## Zn2N (space group P-3m1)
r2SCAN meta-GGA results
cell volume V (Z = 23): 868.0 Å³

## MgCd2S3 (space group Cmc21)
r2SCAN+rVV10 results
cell volume (24 atoms): 579.4 Å³

## Zr4VB3N2 (space group R-3m)
PET-OMat-S (machine-learned potential) results
volume of the unit cell (hexagonal axes): 378.5 Å³
number of formula units Z: 3

## Be4SeTe3 (space group P-4m2)
PET-OMAD-S (machine-learned potential) results
volume of the unit cell: 166.1 Å³
number of formula units Z: 1